Computed values

## Ba2Cu2Se2S (C2/m)
r2SCAN+rVV10 results
hole mass (along b): 0.48 m_e
hole mass (at 12° from c): 1.7 m_e
hole mass (at 12° from the normal to the bc plane): 9.6 m_e

## PuAuBi2O8 (P-1)
DFT (r2SCAN) results
hole mass (at 23° from b): 1.1 m_e
hole mass (at 15° from [1−1−1]): 1.6 m_e
hole mass (at 23° from the normal to the bc plane): 3.8 m_e

## C12H18ClNO2 (P2_1)
r2SCAN+rVV10 results
hole mass (along b): 1.1 m_e

## lithium orthoniobate (Li3NbO4) (I4/mmm)
DFT (r2SCAN) results
hole mass (in the ab plane): 1.7 m_e
hole mass (along c): 3.2 m_e

## Mn3Cs4Cl10 (I4/mmm)
r2SCAN+U+rVV10 results
hole mass (in the ab plane): 6.7 m_e
hole mass (along c): 4.5 m_e

## Rb4VTe4 (P42/nmc)
r2SCAN+rVV10 results
hole mass (in the ab plane): 9.8 m_e
hole mass (along c): 8.2 m_e

## Ca2SrP2 (P-3m1)
r2SCAN+rVV10 results
hole mass (in the ab plane): 3.1 m_e
hole mass (along c): 0.53 m_e

## Sn3GeO5 (P2_1)
DFT (r2SCAN) results
hole mass (at 2° from a): 0.69 m_e
hole mass (along b): 0.88 m_e
hole mass (at 2° from the normal to the ab plane): 1.3 m_e

## CeAg2K3Br9 (P-3m1)
r2SCAN+rVV10 results
hole mass (in the ab plane): 2.5 m_e
hole mass (along c): 4.7 m_e

## C9H6Cl4N4O2 (P-1)
r2SCAN+rVV10 results
hole mass (at 16° from a): 2.8 m_e
hole mass (at 10° from b): 6.7 m_e

## Rb8Bi2Se (Immm)
r2SCAN+rVV10 results
hole mass (along a): 2.2 m_e
hole mass (along c): 2.8 m_e
hole mass (along b): 2.9 m_e

## PaTiO4Cl (C2/m)
DFT (r2SCAN) results
hole mass (along c): 0.72 m_e
hole mass (normal to the bc plane): 32 m_e

## LaCu2O4 (C2/c)
DFT (r2SCAN) results
hole mass (along b): 2.5 m_e
hole mass (normal to the bc plane): 5.7 m_e
hole mass (along c): 11 m_e

## RbFeSe2O8 (P321)
r2SCAN+U results
hole mass (in the ab plane): 5.2 m_e
hole mass (along c): 3.1 m_e

## Cu2AgCs3Cl8 (C2/m)
r2SCAN+rVV10 results
hole mass (along b): 1.0 m_e
hole mass (at 2° from c): 24 m_e
hole mass (at 2° from the normal to the bc plane): 32 m_e

## PaInI6 (C2/m)
r2SCAN+rVV10 results
hole mass (at 3° from [101]): 0.40 m_e
hole mass (at 5° from [10−1]): 0.97 m_e
hole mass (along b): 8.0 m_e